{"compound": "TiPdIn", "space_group": "P-62m", "method": "PBEsol+DMFT", "γ [mJ/(mol K²)]": 8.556}
{"compound": "CuGa2Cl8", "space_group": "P21/c", "method": "r2SCAN+rVV10", "isochoric molar heat capacity at 50 K [J/(mol K)]": 102, "isochoric molar heat capacity at 100 K [J/(mol K)]": 170, "isochoric molar heat capacity at 200 K [J/(mol K)]": 231, "isochoric molar heat capacity at 298 K [J/(mol K)]": 252, "isochoric molar heat capacity at 600 K [J/(mol K)]": 268, "isochoric molar heat capacity at 1000 K [J/(mol K)]": 272}
{"compound": "Ca₂Al₂Se₅", "space_group": "P3̄m1", "method": "r2SCAN+rVV10", "isochoric molar heat capacity at 50 K [J/(mol K)]": 63.9, "isochoric molar heat capacity at 100 K [J/(mol K)]": 134.1, "isochoric molar heat capacity at 200 K [J/(mol K)]": 189.9, "isochoric molar heat capacity at 298 K [J/(mol K)]": 207.0, "isochoric molar heat capacity at 600 K [J/(mol K)]": 219.6, "isochoric molar heat capacity at 1000 K [J/(mol K)]": 223.2}
{"compound": "hexagonal potassium hexafluoromanganate(IV) (K2MnF6)", "method": "r2SCAN+U", "S_vib(50 K) [J/(mol K)]": 27.9, "S_vib(100 K) [J/(mol K)]": 83.7, "S_vib(200 K) [J/(mol K)]": 176.4, "S_vib(298 K) [J/(mol K)]": 246.6, "S_vib(600 K) [J/(mol K)]": 387.9, "S_vib(1000 K) [J/(mol K)]": 499.5}